## vacancy-ordered double perovskite cesium tellurium chloride
PBEsol results
lowest optical phonon at the zone centre (negative if imaginary): 43.91 cm⁻¹

## AlB2N2P (P3m1)
PBE results
lowest optical phonon at the zone centre (negative if imaginary): 164.5 cm⁻¹